DFT results

1. Cm2O3 in P-3m1: r2SCAN meta-GGA electron mass (in the ab plane) 0.57 m_e, electron mass (along c) 0.59 m_e
2. Ca2ZnAs2 in Ibam: r2SCAN meta-GGA electron mass (along b) 0.31 m_e, electron mass (along c) 0.66 m_e, electron mass (along a) 0.79 m_e
3. orthorhombic Rb<sub>3</sub>AgS<sub>2</sub> in Ibam: r²SCAN+rVV10 electron mass (along a) 0.40 m_e, electron mass (along b) 0.47 m_e, electron mass (along c) 0.52 m_e
4. Li2BiIO6 in R-3: r2SCAN meta-GGA electron mass (in the ab plane) 1.0 m_e, electron mass (along c) 0.51 m_e
5. MgTeO3·6H2O in R3: r²SCAN+rVV10 electron mass (in the ab plane) 2.5 m_e, electron mass (along c) 1.6 m_e
6. triclinic C<sub>12</sub>H<sub>14</sub>MgN<sub>4</sub>O<sub>10</sub> in P-1: r²SCAN+rVV10 electron mass (at 15° from [110]) 1.8 m_e, electron mass (at 18° from [1−10]) 9.6 m_e
7. BaZn2(BO3)2 in P212121: r2SCAN meta-GGA electron mass (along b) 0.46 m_e, electron mass (along a) 0.48 m_e, electron mass (along c) 0.50 m_e
8. SrCaCdBr6 in P-31c: r²SCAN+rVV10 electron mass (in the ab plane) 0.48 m_e, electron mass (along c) 0.55 m_e